* CuGa$_4$Zn in I4/mcm, No. 140: r2SCAN ΔE$_{hull}$ 40 meV per atom, crystal binding energy relative to isolated atoms 2.80 eV atom⁻¹, DOS at E$_F$ 0.24 per eV per atom, bare electronic specific heat coefficient γ 3.36 mJ/(mol K²), mass density 7.06 g/cm^3
* Ba9In4H in I4/m: r2SCAN ΔE$_{hull}$ 3 meV per atom, crystal binding energy relative to isolated atoms 2.61 eV atom⁻¹, DOS at E$_F$ 1.18 per eV per atom, bare electronic specific heat coefficient γ 38.8 mJ/(mol K²), mass density 4.78 g/cm^3
* CaTe$_3$Y$_2$ in Immm, No. 71: r2SCAN+rVV10 ΔE$_{hull}$ 35 meV per atom, crystal binding energy relative to isolated atoms 4.73 eV atom⁻¹, DOS at E$_F$ 0.43 per eV per atom, bare electronic specific heat coefficient γ 6.12 mJ/(mol K²), mass density 5.62 g/cm^3, spin-orbit-corrected formation energy per atom -1.650 eV atom⁻¹
* Pd2Cu2Sb in R-3m: r2SCAN ΔE$_{hull}$ 88 meV per atom, crystal binding energy relative to isolated atoms 3.89 eV atom⁻¹, DOS at E$_F$ 0.34 per eV per atom, bare electronic specific heat coefficient γ 4.05 mJ/(mol K²), mass density 10.23 g/cm^3, spin-orbit-corrected formation energy per atom -0.174 eV atom⁻¹
* Mg$_2$Sr$_2$Zn in C2/c, No. 15: r2SCAN ΔE$_{hull}$ 57 meV per atom, crystal binding energy relative to isolated atoms 1.79 eV atom⁻¹, DOS at E$_F$ 0.70 per eV per atom, bare electronic specific heat coefficient γ 8.30 mJ/(mol K²), mass density 3.04 g/cm^3
* GaMgY in P6$_3$/mmc, No. 194: r2SCAN ΔE$_{hull}$ 61 meV per atom, crystal binding energy relative to isolated atoms 3.41 eV atom⁻¹, DOS at E$_F$ 0.16 per eV per atom, bare electronic specific heat coefficient γ 1.14 mJ/(mol K²), mass density 4.59 g/cm^3
* Ni5AgGa4 in P4/mmm: r2SCAN ΔE$_{hull}$ 82 meV per atom, crystal binding energy relative to isolated atoms 4.01 eV atom⁻¹, DOS at E$_F$ 0.44 per eV per atom, bare electronic specific heat coefficient γ 10.3 mJ/(mol K²), mass density 9.19 g/cm^3
* LaAuGa in Pnma: r2SCAN ΔE$_{hull}$ 43 meV per atom, crystal binding energy relative to isolated atoms 4.26 eV atom⁻¹, DOS at E$_F$ 0.84 per eV per atom, bare electronic specific heat coefficient γ 5.91 mJ/(mol K²), mass density 9.63 g/cm^3, spin-orbit-corrected formation energy per atom -0.888 eV atom⁻¹
* AgCaIn$_6$ in Cmmm, No. 65: r2SCAN ΔE$_{hull}$ 82 meV per atom, crystal binding energy relative to isolated atoms 2.58 eV atom⁻¹, DOS at E$_F$ 0.37 per eV per atom, bare electronic specific heat coefficient γ 7.04 mJ/(mol K²), mass density 6.89 g/cm^3
* HoTi2Ga4 in I4/mmm: r2SCAN ΔE$_{hull}$ 13 meV per atom, DOS at E$_F$ 0.51 per eV per atom, bare electronic specific heat coefficient γ 8.33 mJ/(mol K²), mass density 7.30 g/cm^3, net non-4f magnetic moment 0.00 μB per formula unit
* Ca$_2$Ga$_6$Zn in C2/m, No. 12: r2SCAN ΔE$_{hull}$ 113 meV per atom, crystal binding energy relative to isolated atoms 2.87 eV atom⁻¹, DOS at E$_F$ 0.32 per eV per atom, bare electronic specific heat coefficient γ 6.66 mJ/(mol K²), mass density 5.31 g/cm^3
* P$_2$RuV in Pmc2$_1$, No. 26: r2SCAN ΔE$_{hull}$ 55 meV per atom, crystal binding energy relative to isolated atoms 5.17 eV atom⁻¹, DOS at E$_F$ 0.44 per eV per atom, bare electronic specific heat coefficient γ 4.20 mJ/(mol K²), mass density 6.60 g/cm^3